Computed values

Calculations on Pd5ZnSb [P4/mmm] with r2SCAN meta-GGA yield a shear modulus of elasticity of 49.5 GPa, a Young's modulus (Y) of 134 GPa, a Poisson's ratio (μ) of 0.35, a crystal density of 10.4 g/cc, a B of 152 GPa and a Ranganathan–Ostoja-Starzewski anisotropy index of 1.4. Calculations on MgMn2C [P63/mmc] with r2SCAN meta-GGA yield a volume per atom of 12.8 Å³/atom. Calculations on Y₂NiIr [Amm2] with r2SCAN meta-GGA yield a real dielectric function ε1(633 nm) of -1.6 and an imaginary part of the dielectric function at 633 nm of 26. Calculations on C₁₄H₁₇NO₅ [P2₁] with r²SCAN+rVV10 yield a formation energy from the elements of -0.24 eV/atom. With HSE06 hybrid DFT, we obtain for Ti in an interstitial position (Tiᵢ) in Si₂(CN₂)N₂ [Aea2] a zero-phonon line (ZPL) for electron capture at q = +1 of 2.94 eV, a dFC (electron capture, initial charge state +1) of 1.71 eV, an average phonon energy for electron capture in charge state +1 of 55 meV, a Huang–Rhys factor (lower bound) for electron capture in the +1 charge state of 31.3, a classical electron capture barrier ΔEb (initial charge +1) of 0.22 eV and a peak emission energy Eem for electron capture at charge +1 (if radiative) of 1.22 eV. With r2SCAN meta-GGA, we obtain for LaCo₂Zn [R3m] an average Bader charge of La of 1.40 e, an average Bader charge of Co of -0.50 e and an average Bader charge of Zn of -0.39 e. With r2SCAN meta-GGA, we obtain for BaBi₂F₁₂ [P1] a n for E ∥ (θ = 80° from z, φ = −175° from x) of 1.541, a n for E ∥ (θ = 85° from z, φ = 94° from x) of 1.559 and a n for E ∥ (θ = 11° from z, φ = −25° from x) of 1.569. With r²SCAN with spin–orbit coupling, we obtain for holes in Cu3VTe3Se [R3m] (remark: The undoped crystal's own electrons and holes change the coefficient by 10 μV/K or more up to 10¹⁸ per cm³ at 600 K and up to 10¹⁹ at 900 K, and the second set's often at heavier doping and lower temperature too. Those values hang on the gap, and on giving electrons and holes the same relaxation time. r2SCAN usually makes a gap too narrow. HSE06 gives these bands a gap of 1.03 eV) a Seebeck coefficient α for a doping density of 1e+18/cm³ at 600 K of 454 uV/K, a Seebeck coefficient α for a doping density of 1e+19/cm³ at 600 K of 313 uV/K, a Seebeck coefficient α for a doping density of 1e+20/cm³ at 600 K of 162 uV/K and a Seebeck coefficient α for a doping density of 1e+21/cm³ at 600 K of 87 uV/K. With r2SCAN meta-GGA, we obtain for FeNi₄Cu [Pmmm] a main component Vzz of the EFG tensor at Fe of -2.19 ×10²¹ V/m², a quadrupole asymmetry parameter for iron of 0.69, a main component Vzz of the EFG tensor at Cu of 0.63 ×10²¹ V/m², a quadrupole asymmetry parameter for copper of 0.14, a magnitude of the Cu quadrupole coupling constant of 3.37 MHz and a highest NQR transition frequency for Cu of 1.69 MHz. Calculations on NbSe₂Br₂ [C2/m] with r²SCAN+rVV10 yield a single-axis rms displacement u_rms (Nb, 298 K) of 0.092 angstrom, a single-axis rms displacement u_rms (Se, 298 K) of 0.117 angstrom and a single-axis rms displacement u_rms (Br, 298 K) of 0.112 angstrom. Calculations on Zr₄CuGe [P4/mcc] with r2SCAN meta-GGA yield a total magnetic moment per atom of 0.00 μ_B/atom. With r²SCAN with spin–orbit coupling, we obtain for electrons in the conduction band of Ru₂As₃P [Pm] (remark: The undoped crystal's own electrons and holes change the coefficient by 10 μV/K or more up to 10¹⁹ per cm³ at 600 K and up to 10²⁰ at 900 K, and the second set's often at heavier doping and lower temperature too. Those values, of which some even have their sign reversed, hang on the gap, and on giving electrons and holes the same relaxation time. r2SCAN usually makes a gap too narrow. HSE06 gives these bands a gap of 0.84 eV) a Seebeck coefficient α for a doping density of 1e+18/cm³ at 600 K of -178 uV/K, a Seebeck coefficient α for a doping density of 1e+19/cm³ at 600 K of -417 uV/K, a Seebeck coefficient α for a doping density of 1e+20/cm³ at 600 K of -239 uV/K and a Seebeck coefficient α for a doping density of 1e+21/cm³ at 600 K of -93 uV/K.